When Mn3Si in P63/mmc is calculated with DFT (PBEsol) (remark: not the ground state), the bulk modulus B0 is 197 GPa.

When the V_N defect in BaSi6N8 in Imm2, No. 44 (multiplicity 4, Wyckoff letter c, fractional position 0.22, 0, 0.54) is calculated with DD-RSH-CAM, the E(2+/+) - E_VBM is 0.66 eV, the E_CBM - E(2+/+) is 4.74 eV, the E(+/0) - E_VBM is 3.95 eV, the E_CBM - E(+/0) is 1.45 eV, the E(0/-) - E_VBM is 4.34 eV and the E_CBM - E(0/-) is 1.06 eV.

When Na3Bi2CrSe6 in C2/m, No. 12 is calculated with r2SCAN+rVV10, the electric field gradient (EFG) Vzz at bismuth nuclei is 3.25 ×10²¹ V/m², the electric field gradient asymmetry η at the bismuth nucleus is 0.24, the Bi quadrupolar coupling magnitude is 33.1 MHz, the highest Bi NQR frequency is 5.50 MHz, the electric field gradient (EFG) Vzz at chromium nuclei is -0.53 ×10²¹ V/m² and the electric field gradient asymmetry η at the chromium nucleus is 0.38.

When K3PdPu2O9 in P-3m1, No. 164 is calculated with DFT (r2SCAN), the nearest-neighbour Pu–O distance is 2.02 Å, the nearest-neighbour Pd–O distance is 2.06 Å and the nearest-neighbour K–O distance is 2.90 Å.

We ran r2SCAN+U on ZnMnTeO6 in P-31c and found that its paramagnetic Curie temperature θp is -12 K.

We ran r2SCAN + SOC on VPd2Pt in I4/mmm, No. 139 and found that its Pt orbital magnetic moment (spin quantization axis along [1 −1 0]) is -0.030 Bohr magnetons.

When BaSrCu2As4 in Amm2, No. 38 is calculated with DFT (r2SCAN) (remark: metallic, and in good metals electrons carry most of the heat), the B/G is 2.16, the compressional wave velocity is 4.14 km s⁻¹, the transverse speed of sound is 2.22 km s⁻¹, the average sound speed v_avg is 2.48 km s⁻¹, the Debye temperature θD is 263 K and the minimum lattice thermal conductivity is 0.61 W/m·K.

When Ra2UO2(PO4)2 in C2/m, No. 12 is calculated with DFT (r2SCAN), the hole effective mass at 9° from the a axis is 6.7 m_0, the hole effective mass along b is 8.6 m_0 and the effective hole mass along a direction tilted 9° from the normal to the a–b plane is 9.9 m_0.

We ran hybrid DFT (HSE06) on alpha-CaH2 and found that its computed minimum direct energy gap is 4.912 eV.

When Y6NiPdAg4 in C2/m is calculated with WC (remark: doubtful: it includes the strain energy of another functional's geometry), the ΔHf is -0.42 eV/atom.

We ran DFT (r2SCAN) on La3Pt8Ge3 in C2/m, No. 12 and found that its Drude plasma energy ħΩ_p is 3.13 eV, its Fermi-surface rms average of vF is 4.24 ×10⁵ m/s, its resistivity–mean free path product (ρλ) is 23.0 ×10⁻¹⁶ Ω m², its minimum plasma energy ħω_p is 2.56 eV, its largest principal value of ωp is 3.75 eV and its resistivity–mean free path product along the best axis is 16.9 ×10⁻¹⁶ Ω m².

We ran r2SCAN+U shifted to the HSE06 gap on NaNiAlF6 in P4_2nm, No. 102 and found that its absorption threshold for vertical transitions at α = 1 μm⁻¹ is 6.61 eV, its computed offset of the absorption onset above the band gap is 0.07 eV, its absorption threshold for vertical transitions at α = 10 μm⁻¹ is 8.12 eV, its α_dir(589 nm) is 0.00 per μm and its ideal solar cell efficiency for a 0.5 μm thick absorber with direct absorption only is 0.0 %.